Simulation summary

1. HfCd (P4/nmm, tetragonal): r2SCAN formation energy -0.10 eV per atom
2. Ag₂Zn (I4/mmm, tetragonal): r2SCAN formation energy -0.03 eV per atom